Simulation summary

Crystal  Symmetry  Case  Functional  Result
C₁₃H₆O₄S₅  Cm  -  r2SCAN+rVV10  K/μ 2.18; longitudinal wave velocity 3.38 km s⁻¹; transverse elastic wave velocity vt 1.80 km s⁻¹; vm 2.02 km s⁻¹; T_Debye 256 K; minimum lattice thermal conductivity 0.71 W/m-K
bilayer with GaTe on top of ZrSe₃  -  -  r2SCAN+rVV10  areal binding energy 14.32 meV/Å²; separation between the two sheets 3.682 Å; interface dipole Δ -0.063 eV
Y4GaBi  C2/c  -  DFT-r2SCAN  average QTAIM charge of Y 1.07 e; average QTAIM charge of Ga -2.25 e; average QTAIM charge of Bi -2.04 e
rhombohedral chromium(III) chloride  -  2D sheet, 2 layers  vdW-DF-C09  cleaving energy 0.39 J/m^2